Simulation summary

| crystal | symmetry | case | theory | remark | result |
|---|---|---|---|---|---|
| orthorhombic Ta$_2$Pt$_3$Se$_8$ | Pbam | Eu$_{Pt}$ defect, 2a site at x = 0, y = 0, z = 0, growth conditions giving the lowest defect formation energy | r2SCAN with HSE06 band edges | - | formation energy with Fermi level at valence band top (charge +1) 1.18 eV; formation energy with Fermi level at valence band top (charge 0) 1.89 eV |
| triclinic Na$_2$HfSi$_2$O$_7$ | P-1 | V$_{Na}$ defect, Wyckoff position 2i (0.24, 0.39, 0.11), at the chemical potential limit that most favours the defect | r2SCAN with HSE06 band edges | further charges may be stable | formation energy with Fermi level at valence band top (charge 0) 1.55 eV; formation energy with Fermi level at valence band top (charge -1) 2.94 eV |
| tetragonal BaSm$_2$PtO$_5$ | P4/mbm | O$_{i}$ defect, growth conditions most conducive to defect formation | r2SCAN with HSE06 band edges | further charges may be stable | formation energy with Fermi level at valence band top (charge 0) 1.91 eV; formation energy with Fermi level at valence band top (charge -1) 3.41 eV; formation energy with Fermi level at valence band top (charge -2) 6.07 eV |
| SrCF | C2/m | O on F's site, in the growth that favours it most | r2SCAN with HSE06 band edges | - | formation energy with Fermi level at valence band top (charge +1) -0.78 eV; formation energy with Fermi level at valence band top (charge -1) 4.75 eV |
| orthorhombic Y$_3$GaS$_6$ | Cmc2$_1$ | V$_{S}$ defect, Wyckoff site 8b, x = 0.16, y = 0.03, z = 0.29, growth conditions minimizing the defect formation energy | r2SCAN with HSE06 band edges | further charges may be stable | formation energy with Fermi level at valence band top (charge +2) -1.95 eV; formation energy with Fermi level at valence band top (charge +1) 0.50 eV; formation energy with Fermi level at valence band top (charge 0) 3.31 eV |
| Ge (germanium) | - | Sr$_{Ge}$ defect, growth conditions most conducive to defect formation | r2SCAN with HSE06 band edges | further charges may be stable | formation energy with Fermi level at valence band top (charge -1) 3.88 eV; formation energy with Fermi level at valence band top (charge -2) 4.76 eV |
| alpha-molybdenum trioxide | Pnma | Li$_{i}$ defect, reservoirs: phases into which the host would decompose | r2SCAN+rVV10 with HSE06 band edges | further charges may be stable | formation energy with Fermi level at valence band top (charge +1) -1.70 eV |
| tetragonal ZnIn$_2$SnP$_4$ | I-42m | H$_{i}$ defect, growth conditions most conducive to defect formation | r2SCAN with HSE06 band edges | - | formation energy with Fermi level at valence band top (charge +1) 0.64 eV; formation energy with Fermi level at valence band top (charge -1) 3.00 eV |